We ran HISS on cubic Laves phase NbCr2 and found that its conventional cell volume (Z = 8) is 320.7 Å³. We ran rev-vdW-DF2 on Cd4Se3Te (P4/mmm, tetragonal) and found that its unit cell volume is 195.8 Å³ and its number of formula units Z is 1. We ran r²SCAN on Cd3HgZnSe5 (Cc, monoclinic) and found that its unit cell volume is 1104 Å³, its number of formula units Z is 4 and its volume per atom is 27.61 Å³. When ordered Sn0.5Ge0.5Se2 (P21/m, monoclinic) is calculated with r²SCAN+D3(BJ), the cell volume V (12 atoms) is 294.5 Å³. When La3LuSe6 (Pnnm) is calculated with BEEF-vdW, the conventional cell volume (Z = 4) is 1121 Å³. We ran PBEsol on InGa4P3Sb2 (R3m) and found that its cell volume V (hexagonal axes) is 733.3 Å³ and its number of formula units Z is 3. We ran r²SCAN on Rb2Pd3PtO6 (R-3m, rhombohedral) and found that its volume of the conventional unit cell (hexagonal axes, 36 atoms) is 640.4 Å³. We ran r²SCAN on NbMoSi (Fmmm, orthorhombic) and found that its volume of the conventional unit cell (24 atoms) is 367.1 Å³. When Cd2Hg2ZnSe4S (Cm, monoclinic) is calculated with PBEsol, the volume of the unit cell (20 atoms) is 529.5 Å³ and the volume per atom is 26.48 Å³. When Mo2CuNiAl8 (P4/mmm, tetragonal) is calculated with SevenNet-l3i5 (machine-learned potential), the cell volume V (Z = 1) is 210.1 Å³. When Cs2LiAsBr6 (P4/mmm) is calculated with PET-MAD-S 1.6 (machine-learned potential), the unit cell volume is 323.8 Å³ and the number of atoms in the cell is 10. We ran PBEsol on ScCuSe2 (R-3m, rhombohedral) and found that its unit cell volume (hexagonal axes) is 292.0 Å³ and its number of atoms in the cell is 12. When Nd2CuO4 (Fmmm) is calculated with PBEsol, the unit cell volume is 348.6 Å³ and the number of atoms in the cell is 28. We ran PBEsol on CuAgHPS4 (P1, triclinic) and found that its unit-cell volume is 140.6 Å³ and its number of formula units Z is 1. We ran HSE06+D3(BJ) on ordered Zr0.5Ti0.5Te3 (P-1, triclinic) and found that its unit-cell volume is 413.8 Å³ and its number of atoms in the cell is 16. We ran r²SCAN+rVV10 on MgZn2Cl6 (C2/m, monoclinic) and found that its unit cell volume (18 atoms) is 384.0 Å³. When C9H17NO2 (P-1) is calculated with r²SCAN+rVV10, the unit cell volume (Z = 2) is 416.4 Å³. When NaAgSiF6 (Immm, orthorhombic) is calculated with r²SCAN, the cell volume is 285.8 Å³, the number of atoms in the cell is 18 and the volume per atom is 15.88 Å³. We ran rMS-RPBEl on K2SbBr5 (C2, monoclinic) and found that its unit cell volume (16 atoms) is 808.0 Å³. When MgNiPd14 (Amm2) is calculated with r²SCAN, the volume of the unit cell (Z = 2) is 473.9 Å³ and the volume per atom is 14.81 Å³. We ran r²SCAN on LiBiO3 (R-3) and found that its unit cell volume (hexagonal axes, Z = 6) is 372.9 Å³. We ran PBEsol on Ca4Hg3Fe2O10 (R-3m, rhombohedral) and found that its conventional cell volume (hexagonal axes) is 857.3 Å³, its number of formula units Z is 3 and its volume per atom is 15.04 Å³. When GaAlSb2 (P-4m2) is calculated with r²SCAN+rVV10, the volume of the conventional unit cell is 115.3 Å³ and the number of atoms in the cell is 4. We ran r²SCAN on Er6Ni2Sn (Immm, orthorhombic) and found that its unit cell volume is 877.7 Å³, its number of formula units Z is 4 and its volume per atom is 24.38 Å³. When Tl3Cu3Ta2S8 (C2, monoclinic) is calculated with r²SCAN+rVV10, the unit cell volume (Z = 2) is 762.9 Å³. When Ti3Sn (P4/mmm, tetragonal) is calculated with AM05, the unit-cell volume is 69.38 Å³ and the number of atoms in the cell is 4. We ran r²SCAN on Ni7Pt3 (Pmm2) and found that its cell volume is 121.8 Å³ and its number of atoms in the cell is 10. We ran PBE+D3(BJ) on HfSSe (C2/m, monoclinic) and found that its unit-cell volume is 276.3 Å³ and its number of formula units Z is 4. We ran PBEsol on Ta2Ru (Fmmm, orthorhombic) and found that its volume of the conventional unit cell (12 atoms) is 194.5 Å³. We ran PBE on HgCoAlO4 (Imma, orthorhombic) and found that its unit cell volume is 310.2 Å³, its number of atoms in the cell is 28 and its volume per atom is 11.08 Å³. When Ti3Mo3C2N4 (P3m1) is calculated with PET-MAD-S 1.6 (machine-learned potential), the volume of the conventional unit cell (12 atoms) is 121.6 Å³. When MnFe3NiAl3 (R-3m) is calculated with r²SCAN, the unit-cell volume (hexagonal axes) is 291.8 Å³, the number of atoms in the cell is 24 and the volume per atom is 12.16 Å³.